First-principles data

AgAlO2 (space group P63/mmc) was studied in DFT (PBEsol), where its wavenumber of the lowest-lying optical phonon at the Brillouin zone centre (negative if imaginary) equals 50.85 1/cm, its isotropic average of the lattice thermal conductivity tensor at 300 K equals 41.64 W/mK, its 300 K lattice thermal conductivity (LTC) transverse to the c axis equals 45.29 W/mK, its lattice thermal conductivity in the c direction at 300 K equals 34.35 W/mK and its isotropic average of the lattice thermal conductivity tensor at 300 K in the absence of isotopic disorder equals 42.17 W/mK.